DFT results

1. L11 PtCu (space group R-3m), +1% biaxial strain in the (0001) plane: DFT (r2SCAN) average Fermi velocity 7.690 10⁵ m/s, direction-averaged Drude plasma frequency 7.006 eV, ω_p (basal plane) 7.854 eV, c-axis Drude plasma frequency 4.886 eV, product of resistivity and electron mean free path, averaged over directions 8.438 10⁻¹⁶ Ω m², ρλ perpendicular to the c-axis 6.770 10⁻¹⁶ Ω m²
2. BeZnSe₂ (space group R3m), +1% biaxial strain in the (0001) plane: WC strain-induced change in total energy 1.532 meV/atom, mean in-plane stress σ_∥ (positive = tensile) 1.427 GPa
3. tetragonal magnesium orthotitanate: DFT (r2SCAN) calculated density 3.55 g/cc, E_compound − E_competing phases 5 meV/atom, cohesive energy (E_coh) 5.94 eV atom⁻¹ [experiment: density = 3.52 g/cm³ (tetragonal)]
4. Sn5Sb2Se8 (space group P-3m1): r²SCAN+rVV10 calculated density 6.04 g/cc, E_compound − E_competing phases 37 meV/atom, cohesive energy (E_coh) 3.35 eV atom⁻¹, DOS at E_F 0.00 per eV per atom
5. K₂ZrSiO₅ (space group Cmcm): DFT (r2SCAN) enthalpy of formation -2.99 eV atom⁻¹
6. GdPdSb₂ (space group P4/nmm): DFT (r2SCAN) largest site-resolved magnetic moment 7.11 Bohr magnetons, magnetisation μ_0M 0.00 T, Fermi-level spin polarization magnitude 0.0 %, energy gain of the FM state over the most stable alternative spin configuration -10 meV per magnetic atom
7. CsNaTiO3 (space group Cmcm): DFT (r2SCAN) theoretical E_gap 3.94 eV
8. Pt2Si (space group I4/mmm), at 2.5 GPa: r²SCAN+SOC density of states N(E) averaged over approximately E_F ± 0.2 eV 0.253 states/eV per atom, average Fermi velocity 9.863 10⁵ m/s